Simulation summary

When tetragonal Ta₃W₂Mo [P4/mmm] is calculated with rev-vdW-DF2 (remark: without LO-TO splitting), the highest phonon wavenumber at q = 0 (without LO–TO splitting) is 226 cm-1.

When rhombohedral Be₆ZnS₂Se₅ [R3m] is calculated with PET-OMAD-S (machine-learned potential) (remark: without LO-TO splitting), the highest phonon wavenumber at q = 0 (without LO–TO splitting) is 608 cm-1.

When scheelite-type lanthanum orthoarsenate is calculated with DFT-r2SCAN (remark: without LO-TO splitting), the highest phonon wavenumber at q = 0 (without LO–TO splitting) is 830 cm-1.

We ran EAM (force field) on monoclinic WMo₆ [C2/m] (remark: without LO-TO splitting) and found that its highest phonon wavenumber at q = 0 (without LO–TO splitting) is 281 cm-1.

When MnCoNbSi2 [I-4m2] is calculated with DFT-r2SCAN (remark: not the ground state; doubtful; without LO-TO splitting), the highest phonon wavenumber at q = 0 (without LO–TO splitting) is 536 cm-1.

When tetragonal WCo₂Zn [P4/mmm] is calculated with SevenNet-l3i5 (machine-learned potential) (remark: doubtful: it relaxed to a cell whose proportions differ from the given one's by over 8%; without LO-TO splitting), the highest phonon wavenumber at q = 0 (without LO–TO splitting) is 302 cm-1.

When tetragonal Pb₄HgSeTe₄ [I4/mmm] is calculated with GFN1-xTB (tight binding) (remark: without LO-TO splitting), the highest phonon wavenumber at q = 0 (without LO–TO splitting) is 180 cm-1.

When Ca3Sc3Ge2TaO14 [P321] is calculated with MACE-MPA-0 (machine-learned potential) (remark: without LO-TO splitting), the highest phonon wavenumber at q = 0 (without LO–TO splitting) is 734 cm-1.

When triclinic AgGaCl₃Br [P1] (uniaxial strain ε = -2% along [100]) is calculated with PET-OMAD-S (machine-learned potential) (remark: without LO-TO splitting), the highest phonon wavenumber at q = 0 (without LO–TO splitting) is 351 cm-1.

We ran HSEsol on trigonal Zr₂N [P-3m1] (remark: without LO-TO splitting) and found that its highest phonon wavenumber at q = 0 (without LO–TO splitting) is 527 cm-1.

When triclinic Ag₃Zr₂F₁₄ [P-1] is calculated with DFT-r2SCAN (remark: without LO-TO splitting), the highest phonon wavenumber at q = 0 (without LO–TO splitting) is 613 cm-1.

We ran r2SCAN+rVV10 on Hf2NbSe2Te4 [P3m1] (remark: without LO-TO splitting) and found that its highest phonon wavenumber at q = 0 (without LO–TO splitting) is 250 cm-1.

We ran DFT-PBEsol on rhombohedral In₃BNSb₃ [R3m] (remark: without LO-TO splitting) and found that its highest phonon wavenumber at q = 0 (without LO–TO splitting) is 524 cm-1.

When trigonal Li₂CeN₂ [P-3m1] is calculated with DFT-r2SCAN (remark: without LO-TO splitting), the highest phonon wavenumber at q = 0 (without LO–TO splitting) is 539 cm-1.

When Cu2ZnSiSSe3 [P1] is calculated with PET-MAD-S 1.6 (machine-learned potential) (remark: without LO-TO splitting), the highest phonon wavenumber at q = 0 (without LO–TO splitting) is 432 cm-1.

We ran DFT-r2SCAN on hexagonal rubidium calcium fluorocarbonate [P-62m] (remark: without LO-TO splitting) and found that its highest phonon wavenumber at q = 0 (without LO–TO splitting) is 1499 cm-1.

When PdAgZnCd [F-43m] is calculated with DFT-HSE06 (remark: without LO-TO splitting), the highest phonon wavenumber at q = 0 (without LO–TO splitting) is 158 cm-1.

When monoclinic PbHgTeSe [Cm] is calculated with PET-MAD-S 1.6 (machine-learned potential) (remark: without LO-TO splitting), the highest phonon wavenumber at q = 0 (without LO–TO splitting) is 167 cm-1.

When hexagonal MgAgBi [P6₃mc] is calculated with DFT-PBEsol (remark: without LO-TO splitting), the highest phonon wavenumber at q = 0 (without LO–TO splitting) is 171 cm-1.

When Hf4ZrS9Te [P3m1] (+3% uniaxial strain along [11-20]) is calculated with r2SCAN+D3(BJ) (remark: without LO-TO splitting), the highest phonon wavenumber at q = 0 (without LO–TO splitting) is 342 cm-1.

When tetragonal MgB₂GeN₄ [I-42m] (uniaxial strain ε = +2.4% along [100]) is calculated with DFT-PBEsol (remark: without LO-TO splitting), the highest phonon wavenumber at q = 0 (without LO–TO splitting) is 914 cm-1.

We ran PET-OMat-S (machine-learned potential) on tetragonal AlW₇ [P4/mmm] (remark: without LO-TO splitting) and found that its highest phonon wavenumber at q = 0 (without LO–TO splitting) is 306 cm-1.

We ran DFT (LDA) on Pb2CdSe2Te [P3m1] (remark: without LO-TO splitting) and found that its highest phonon wavenumber at q = 0 (without LO–TO splitting) is 150 cm-1.

When orthorhombic Nb₂Cr₄Si₅ [Ibam] is calculated with DFT-r2SCAN (remark: has imaginary modes; without LO-TO splitting), the highest phonon wavenumber at q = 0 (without LO–TO splitting) is 517 cm-1.

When Ba3HfZr2O9 [P-3m1] is calculated with DFT-r2SCAN (remark: without LO-TO splitting), the highest phonon wavenumber at q = 0 (without LO–TO splitting) is 787 cm-1.

When Ge4Te3Se [R3m] is calculated with r2SCAN+rVV10 (remark: without LO-TO splitting), the highest phonon wavenumber at q = 0 (without LO–TO splitting) is 177 cm-1.

We ran Stillinger-Weber (force field) on trigonal Cd₂ZnSeTe₂ [P3m1] (remark: without LO-TO splitting) and found that its highest phonon wavenumber at q = 0 (without LO–TO splitting) is 290 cm-1.

When CdRhF6 [P-31c] is calculated with MACE-MPA-0 (machine-learned potential) (remark: without LO-TO splitting), the highest phonon wavenumber at q = 0 (without LO–TO splitting) is 598 cm-1.

When orthorhombic Ti₂WMoS₂Se₆ [Pmm2] ((010)-plane biaxial strain: +1%) is calculated with rVV10 (remark: without LO-TO splitting), the highest phonon wavenumber at q = 0 (without LO–TO splitting) is 360 cm-1.

We ran DFT-r2SCAN on BaHfS3 [Pnma] (remark: without LO-TO splitting) and found that its highest phonon wavenumber at q = 0 (without LO–TO splitting) is 434 cm-1.

We ran HSE06+D3 on Cu2SnBr6 [R-3] (remark: without LO-TO splitting) and found that its highest phonon wavenumber at q = 0 (without LO–TO splitting) is 211 cm-1.

We ran PET-OMat-S (machine-learned potential) on orthorhombic FeCoPt [Pnma] (remark: without LO-TO splitting) and found that its highest phonon wavenumber at q = 0 (without LO–TO splitting) is 264 cm-1.